hafnium silicon telluride (P4/nmm, no. 129) by PBE → magnetic moment per formula unit 0.00 μB
GaMgHo (P-62m, no. 189) by r²SCAN (remark: 4f moments left out) → magnetic moment per formula unit 0.00 μB
TiMnSb2 (P-3m1, no. 164) by HSE12 → magnetic moment per formula unit 4.86 μB
ThRu2Si2 (I4/mmm) by r²SCAN → magnetic moment per formula unit 0.00 μB
NiMgO2 (Pmmm, no. 47) by N12 → magnetic moment per formula unit 0.00 μB
Ga5Cr3Sr (P-3m1, no. 164) by r²SCAN → magnetic moment per formula unit 0.00 μB
TiPb9O11 (P4, no. 75) by HSE06+D3 → magnetic moment per formula unit 0.00 μB
rock salt praseodymium bismuthide by r2SCAN+rVV10 (remark: 4f moments left out) → magnetic moment per formula unit 0.00 μB
V2Cd2BaO8 (I41/acd, no. 142) by r2SCAN+U → magnetic moment per formula unit 0.00 μB
barium hexafluorostannate (R-3, no. 148) by r²SCAN → magnetic moment per formula unit 0.00 μB
SiH2BrF (Cmc21) by rev-vdW-DF2 → magnetic moment per formula unit 0.00 μB
wurtzite aluminum nitride (P63mc, no. 186) by HSE06 → magnetic moment per formula unit 0.00 μB